Simulation summary

Task: estimate the DFT-r2SCAN result for NaCu3VS4 (space group P-43m).
Answer: energy above the hull (EAH) 52 meV atom⁻¹, E_coh 4.00 eV/atom, DOS at E_F 0.27 per eV per atom, Sommerfeld constant without mass enhancement 5.85 mJ/(mol K²) and crystal density 3.74 g cm⁻³

Task: estimate the DFT-r2SCAN result for Sr2Ag3Sn4Ge (space group P-4m2).
Answer: energy above the hull (EAH) 49 meV atom⁻¹, E_coh 3.24 eV/atom, DOS at E_F 0.36 per eV per atom, Sommerfeld constant without mass enhancement 8.5 mJ/(mol K²), crystal density 6.74 g cm⁻³ and SOC-corrected formation energy -0.327 eV/atom

Task: estimate the DFT-r2SCAN result for Sr8In2Sn (space group C2/m).
Answer: energy above the hull (EAH) 28 meV atom⁻¹, E_coh 2.47 eV/atom, DOS at E_F 0.35 per eV per atom, Sommerfeld constant without mass enhancement 9.1 mJ/(mol K²), crystal density 3.86 g cm⁻³ and SOC-corrected formation energy -0.430 eV/atom

Task: estimate the DFT-r2SCAN result for Ca2PdSn8 (space group P4/mmm).
Answer: energy above the hull (EAH) 87 meV atom⁻¹, E_coh 3.43 eV/atom, DOS at E_F 0.38 per eV per atom, Sommerfeld constant without mass enhancement 9.9 mJ/(mol K²), crystal density 6.68 g cm⁻³ and SOC-corrected formation energy -0.308 eV/atom